{"compound": "As2 Cu3 Rb3", "space_group": "R-3m, No. 166", "system": "temperature: 600", "method": "self-consistent phonons (a learned potential corrected by PBEsol, on DFT's structure as the potential relaxed it when warm)", "SCPH phonon free energy at 600 K using a machine-learned potential corrected to PBEsol [meV atom⁻¹]": -234.3, "S_vib(600 K) from SCPH with a PBEsol-corrected MLIP [J/(mol K)]": 501.6, "lowest dynamically stable temperature from SCPH with a PBEsol-corrected potential [K]": 0.0}